compound, space group, system, method, result
C4H4BrCsN2O3, P21/c, -, r²SCAN+rVV10, rms displacement u_rms of O along [100] at T = 298 K 0.154 angstrom; root mean square displacement (RMSD) of O along the crystallographic b axis at 298 K 0.160 angstrom; rms thermal displacement of O atoms parallel to c at 298 K 0.176 angstrom; rms displacement u_rms of N along [100] at T = 298 K 0.135 angstrom; root mean square displacement (RMSD) of N along the crystallographic b axis at 298 K 0.147 angstrom; rms thermal displacement of N atoms parallel to c at 298 K 0.148 angstrom
Ag2CuTaTe4, P-42m, -, r²SCAN+rVV10 and r²SCAN, αe 0.251; electron polaron binding energy 3.6 meV; effective mass of the electron polaron 1.0 m0; hole–LO-phonon Fröhlich coupling αh 0.190; Eb (hole polaron) 2.8 meV; hole polaron effective mass 0.57 m0
MnIrS3, R-3, -, r2SCAN, μ0M 0.54 T; spin polarisation P(EF) 100 %
TaPd6Bi, P4/mmm, "Pt_Pd defect (next to 8 Pd and 4 Ta), 1-in-24 replacement", r2SCAN, electronic DOS in a window of about ±0.4 eV centered on the Fermi energy 0.527 states/eV per atom